Hf2ZnGa3 (Cmmm) by r2SCAN meta-GGA => electrons per atom (filled shells, Ga 4p) 2.3, band centre from the Fermi level (filled shells, Ga 4p) -3.48 eV